First-principles data

At the r²SCAN level, Zr2AlSi2 (C2/c) shows a real part of the dielectric constant at a wavelength of 633 nm of 3.0 and an ε_2 at 633 nm of 19.
At the r²SCAN level, BaCa3Cu (Pm-3m) shows a real part of the dielectric constant at a wavelength of 633 nm of -5.5 and an ε_2 at 633 nm of 6.6.
At the r2SCAN+rVV10 level, Ba2PdAl (R3m) shows a real part of the dielectric constant at a wavelength of 633 nm of -8.4 and an ε_2 at 633 nm of 8.6.
According to r²SCAN, RhIr (C2/m) has a real part of the dielectric constant at a wavelength of 633 nm of -31 and an ε_2 at 633 nm of 39.
According to r²SCAN, Ca5Pt2Sn5 (C2/m) has a real part of the dielectric constant at a wavelength of 633 nm of 2.5 and an ε_2 at 633 nm of 10.
According to r²SCAN, ordered Ta2Ga0.5Al0.5 (P4/mcc) has a real part of the dielectric constant at a wavelength of 633 nm of 7.3 and an ε_2 at 633 nm of 23.
According to r²SCAN, FeNi5 (Cmmm) has a real part of the dielectric constant at a wavelength of 633 nm of -11 and an ε_2 at 633 nm of 29.
At the r2SCAN+rVV10 level, Y4SnGeTe2 (I-4m2) shows a real part of the dielectric constant at a wavelength of 633 nm of 6.2 and an ε_2 at 633 nm of 11.